Computed values

| Compound | Space group | Method | E(α = 5 μm⁻¹) in DMFT (insulator) [eV] | DMFT-calculated solar absorptivity at a film thickness of 200 nm [%] | DMFT-calculated linear absorption coefficient for 633 nm light [per μm] | Reflectivity at 633 nm (DMFT) [%] |
|---|---|---|---|---|---|---|
| La₂NiO₄ | P4₂/ncm | r2SCAN+DMFT at 600 K with no U on the anions | 3.7 | 4 | 0.1 | 15 |